First-principles data

Within r2SCAN meta-GGA, a neutral V vacancy in HfV2O7 [Pa-3] (V-rich) is found to have a unrelaxed formation energy of 17.99 eV and a change of net moment of 1 μB. Within r2SCAN meta-GGA, a neutral missing O atom in 2H-copper aluminum oxide [#194] (under oxygen-rich conditions) is found to have a unrelaxed formation energy of 6.53 eV and a change of net moment of 0.0 μB. Within r2SCAN meta-GGA, a neutral missing Y atom in YCu2 [#74] (under yttrium-rich conditions) is found to have a unrelaxed formation energy of 3.17 eV and a change of net moment of 0.0 μB. A neutral missing vanadium atom in SrAg2V4O12 [#125] (under vanadium-rich conditions) was studied in r2SCAN meta-GGA, where its unrelaxed formation energy equals 15.62 eV and its change of net moment equals 1 μB.